DFT results

- calcium cyanate (CaC2O2N2) (R3c), at a temperature of 300 K: DFT (r2SCAN) median free path (heat carriers) 1.0 nm, median speed (heat carriers) 1.8 km/s, median lifetime (heat carriers) 0.53 ps
- MnSbO4 (Cmmm), at a temperature of 300 K: r2SCAN+U median free path (heat carriers) 63 nm, median speed (heat carriers) 4.3 km/s, median lifetime (heat carriers) 15 ps
- Zn2SnTe4 (P-42m), at a temperature of 300 K: r2SCAN+rVV10 median free path (heat carriers) 65 nm, median speed (heat carriers) 1.6 km/s, median lifetime (heat carriers) 37 ps
- matlockite-type strontium bromide fluoride (P4/nmm), at a temperature of 600 K: DFT (r2SCAN) median free path (heat carriers) 3.4 nm, median speed (heat carriers) 2.0 km/s, median lifetime (heat carriers) 1.8 ps
- ZnGaAlSe4 (I-4), at a temperature of 600 K: DFT (r2SCAN) median free path (heat carriers) 56 nm, median speed (heat carriers) 2.3 km/s, median lifetime (heat carriers) 21 ps
- BaZrN2 (P4/nmm), at a temperature of 300 K: DFT (r2SCAN) median free path (heat carriers) 7.6 nm, median speed (heat carriers) 2.5 km/s, median lifetime (heat carriers) 4.8 ps
- CaBiO(PO4) (P-1), at a temperature of 300 K: DFT (r2SCAN) median free path (heat carriers) 25 nm, median speed (heat carriers) 2.4 km/s, median lifetime (heat carriers) 8.9 ps
- Sr2ZnAsN (P21/m), at a temperature of 600 K: DFT (r2SCAN) median free path (heat carriers) 12 nm, median speed (heat carriers) 2.3 km/s, median lifetime (heat carriers) 4.9 ps
- Ca3Cu2O5 (Immm), at a temperature of 300 K: DFT (r2SCAN) median free path (heat carriers) 12 nm, median speed (heat carriers) 3.8 km/s, median lifetime (heat carriers) 3.6 ps
- wurtzite cadmium monoxide (P63mc), at a temperature of 300 K: DFT (r2SCAN) median free path (heat carriers) 26 nm, median speed (heat carriers) 1.9 km/s, median lifetime (heat carriers) 13 ps
- Nb2Ru3Sn2 (R3m), at a temperature of 600 K: DFT (r2SCAN) median free path (heat carriers) 23 nm, median speed (heat carriers) 2.8 km/s, median lifetime (heat carriers) 6.8 ps
- Y2Ti2O5Se2 (I4/mmm), at a temperature of 300 K: DFT (r2SCAN) median free path (heat carriers) 14 nm, median speed (heat carriers) 2.9 km/s, median lifetime (heat carriers) 4.6 ps